Simulation summary

formula  symmetry  method  result
CeSbTe  #129  r2SCAN+rVV10  formation energy relative to the convex hull 0.0 meV per atom; E_coh per atom 4.60 eV atom⁻¹; density of states at the Fermi level 0.62 per eV per atom; Sommerfeld constant without mass enhancement 4.38 mJ/(mol K²); ρ_calc 7.22 g/cm3; formation energy E_f calculated with spin–orbit coupling (SOC) -1.387 eV atom⁻¹
Ta2VO6  P42/mnm  r2SCAN+U  lattice vibrational entropy at 50 K 11.7 J/(mol K); lattice vibrational entropy at 100 K 41.4 J/(mol K); lattice vibrational entropy at 200 K 109.8 J/(mol K); lattice vibrational entropy at 298 K 170.1 J/(mol K); lattice vibrational entropy at 600 K 304.2 J/(mol K); lattice vibrational entropy at 1000 K 413.1 J/(mol K)
Ag2MnCr2S6  C2/m  r2SCAN  C_V,m at 50 K 60 J/(mol K); C_V,m at 100 K 130 J/(mol K); C_V,m at 200 K 214 J/(mol K); C_V,m at 298 K 244 J/(mol K); C_V,m at 600 K 266 J/(mol K); C_V,m at 1000 K 272 J/(mol K)
Ru2IrO6  #164  PBEsol+DMFT  electronic specific heat coefficient 9.837 mJ/(mol K²)